Computed values

* SrCo₂N₂ (I4/mcm): HSE conventional cell volume (20 atoms) 295.5 Å³
* La4Ag3Ga (Pmm2): r²SCAN unit cell volume (8 atoms) 228.0 Å³
* EuPdSi₃ (I4mm): r²SCAN cell volume (10 atoms) 179.3 Å³
* In₃Ga₃As₄P₂ (P3m1): r²SCAN volume of the conventional unit cell 296.4 Å³, number of atoms in the cell 12
* ZnSiN₂ (P3m1): PBE+D3 cell volume V (4 atoms) 42.44 Å³
* HgCd₃Se₄ (P-4m2): GGA-PBEsol unit cell volume 226.4 Å³, number of formula units Z 1
* Sc4C3N (Pm-3m): GGA-PBEsol cell volume V 97.12 Å³, number of formula units Z 1
* In₃GaP₄ (Amm2): GGA-PBEsol volume of the conventional unit cell 405.4 Å³, number of formula units Z 2
* B₃Se₂S (C2/m): HSE unit-cell volume (24 atoms) 425.8 Å³
* LaPdGeC (P4/nmm): rev-vdW-DF2 unit cell volume 146.4 Å³, number of formula units Z 2, volume per atom 18.30 Å³
* Ba2Cu2ThTe5 (C2/m): r²SCAN+rVV10 volume of the conventional unit cell 631.0 Å³, number of atoms in the cell 20
* La₂PTe (R-3m): SG4 cell volume (hexagonal axes, Z = 3) 351.3 Å³
* Ti3WAl2 (P4/mmm): r²SCAN unit-cell volume (6 atoms) 96.60 Å³
* IrBeSi (F-43m): GGA-PBEsol unit-cell volume 165.2 Å³, number of formula units Z 4
* BaSi₅BO₂N₇ (P1): r²SCAN unit cell volume (16 atoms) 180.2 Å³, volume per atom 11.26 Å³
* Ca2BN2I (R-3m): r²SCAN cell volume (hexagonal axes, Z = 3) 362.5 Å³
* HfZrCdC (Amm2): SevenNet-0 (machine-learned potential) volume of the conventional unit cell 284.7 Å³, number of atoms in the cell 16, volume per atom 17.79 Å³
* LiPt (P-6m2): GGA-PBEsol volume of the conventional unit cell (Z = 1) 26.89 Å³
* InPbI₂Br (Cm): HSE volume of the unit cell (Z = 4) 884.4 Å³
* AgNS₃ (R3m): SOGGA unit-cell volume (hexagonal axes, 15 atoms) 268.2 Å³
* ScGe₂BiSe₅ (P3m1): rVV10 conventional cell volume (9 atoms) 237.3 Å³, volume per atom 26.37 Å³
* AlTa₂C₃ (Cmcm): DFT-LDA cell volume V (Z = 4) 247.7 Å³
* CdHgZn₈Se₆Te₄ (C2): GGA-PBEsol conventional cell volume 1024 Å³, number of formula units Z 2
* Nb2WB2 (P4/mbm): r²SCAN cell volume V 122.6 Å³, number of atoms in the cell 10